orthorhombic CdMg₃S₄ in Pmn2₁, No. 31 / DFT (r2SCAN) / density: 2.79 g/cm3 / ΔE vs. competing phases: 17 meV/atom / cohesive energy: 3.70 eV per atom
Au(111) covered by NiSb(0001), coincidence cell 2 / r²SCAN+rVV10 / minimum distance across the interface d_min: 2.42 Å / contact potential difference Φ(NiSb) − Φ(Au): -0.748 eV